Q: What does r2SCAN meta-GGA give for BaSiSeS2 in Pnma?
A: The density is 4.01 g/cm³ and the cohesive energy is 4.46 eV/atom.

Q: What does r2SCAN meta-GGA give for Ac2Te3S2 in Cmcm?
A: The density is 7.00 g/cm³, the energy above competing phases is 23 meV/atom, the cohesive energy is 4.52 eV/atom and the states at Fermi level is 0.16 per eV per atom.

Task: estimate the r2SCAN meta-GGA result for Ba2FeN2 in C2/m.
Answer: density 5.63 g/cm³ and cohesive energy 4.31 eV/atom

Q: What does r2SCAN+U give for ZnNi3FeRuO8 in R3m?
A: The density is 5.92 g/cm³ and the energy above competing phases is -1 meV/atom.

Q: What does r2SCAN+rVV10 give for melt-quenched amorphous AsTe (atomic ratio As:Te = 39:61) (remark: a learned potential made the glass)?
A: The density is 5.435 g/cm³, the mean coordination is 2.50, the mean bond length is 2.673 Å and the formation energy is 0.118 eV/atom.

Task: estimate the vdW-DF3-opt2 result for Mg2In2Se4S in P-3m1.
Answer: density 4.62 g/cm³ and energy above competing phases 36 meV/atom

Task: estimate the r2SCAN+U result for barium monoferrite in P6_322.
Answer: density 4.56 g/cm³
In experiments on BaFe2O4 (hexagonal, P63/mmc), the density is 4.78 g/cm³ (298 K, X-ray).

Task: estimate the r2SCAN+rVV10 result for YTh3 in C2/m.
Answer: density 10.33 g/cm³, energy above competing phases 49 meV/atom, cohesive energy 5.80 eV/atom and states at Fermi level 1.31 per eV per atom

Q: What does r2SCAN+U give for AlMoO3 in R3m?
A: The density is 5.39 g/cm³ and the energy above competing phases is 13 meV/atom.

Task: estimate the r2SCAN meta-GGA result for Ca2OsO6 in P-3.
Answer: density 5.790 g/cm³, mean distance to the nearest neighbour 1.958 Å, lattice constant a 5.351 Å, lattice constant c 4.237 Å and mean distance from the Ca site to its 12 nearest neighbours 2.688 Å

Task: estimate the r2SCAN meta-GGA result for TiSn2 in Fddd.
Answer: density 7.04 g/cm³, energy above competing phases 42 meV/atom, cohesive energy 3.95 eV/atom and states at Fermi level 0.67 per eV per atom

Q: What does r2SCAN meta-GGA give for Fe3H in P-4m2?
A: The density is 7.36 g/cm³, the energy above competing phases is 31 meV/atom, the cohesive energy is 4.05 eV/atom and the states at Fermi level is 0.39 per eV per atom.